Simulation summary

[r2SCAN meta-GGA] ordered HfSb0.25As0.5P0.25 in P-6m2: width of the hyperbolic frequency range = 0.00 eV, ⟨ε2^inter⟩ (800–2500 nm) = 39
[r2SCAN meta-GGA] intermetallic TaMo3 in P4/nmm: width of the hyperbolic frequency range = 0.00 eV, ⟨ε2^inter⟩ (800–2500 nm) = 43
[r2SCAN meta-GGA] intermetallic Ta4NbMo in C2/m: width of the hyperbolic frequency range = 0.00 eV, ⟨ε2^inter⟩ (800–2500 nm) = 30
[r²SCAN+rVV10] 1T-PdSe2: width of the hyperbolic frequency range = 0.00 eV, ⟨ε2^inter⟩ (800–2500 nm) = 46
[r2SCAN meta-GGA] Mg3AuZn8 in R3m: width of the hyperbolic frequency range = 0.00 eV, ⟨ε2^inter⟩ (800–2500 nm) = 63
[r2SCAN meta-GGA] intermetallic PtCu4Au in Immm: width of the hyperbolic frequency range = 0.00 eV, ⟨ε2^inter⟩ (800–2500 nm) = 23
[r²SCAN+rVV10] YSe2S in Cmcm: width of the hyperbolic frequency range = 2.53 eV, ⟨ε2^inter⟩ (800–2500 nm) = 10
[r2SCAN meta-GGA] Sc5Ir4Au in P4/mmm: width of the hyperbolic frequency range = 0.00 eV, ⟨ε2^inter⟩ (800–2500 nm) = 51
[r2SCAN meta-GGA] intermetallic Mg2Ni2Zn in Immm: width of the hyperbolic frequency range = 0.00 eV, ⟨ε2^inter⟩ (800–2500 nm) = 28
[r2SCAN meta-GGA] Ni2As (nickel arsenide) in Cmc21: width of the hyperbolic frequency range = 0.00 eV, ⟨ε2^inter⟩ (800–2500 nm) = 44
[r2SCAN meta-GGA] intermetallic Y2IrGa in P21/m: width of the hyperbolic frequency range = 0.00 eV, ⟨ε2^inter⟩ (800–2500 nm) = 37
[r2SCAN meta-GGA] Sr3Ni7B2 (strontium nickel boride) in R-3m: width of the hyperbolic frequency range = 0.00 eV, ⟨ε2^inter⟩ (800–2500 nm) = 42